First-principles data

According to r2SCAN + spin-orbit coupling, Ag2InGaO4 in P-3m1 (remark: The undoped crystal's own electrons and holes change the coefficient by 10 μV/K or more up to 10¹⁸ per cm³ at 600 K and up to 10¹⁹ at 900 K, and the second set's often at heavier doping and lower temperature too. Those values, of which some even have their sign reversed, hang on the gap, and on giving electrons and holes the same relaxation time. r2SCAN usually makes a gap too narrow. HSE06 gives these bands a gap of 1.74 eV) has a undoped carriers of each sign (600 K) of 4.8e+16 per cm³ and a undoped carriers of each sign (900 K) of 1.2e+18 per cm³.
According to HSE06 + spin-orbit coupling, Li5Pt2H9 in I4/mcm, tetragonal has a undoped carriers of each sign (600 K) of 3.3e+16 per cm³ and a undoped carriers of each sign (900 K) of 7.1e+17 per cm³.